First-principles data

| compound | method | stabilisation energy of the polar phase relative to the non-polar reference [meV atom⁻¹] | ferroelectric switching barrier [meV atom⁻¹] |
|---|---|---|---|
| orthorhombic YFO | r2SCAN+U, an upper bound | 0.0 | 0.0 |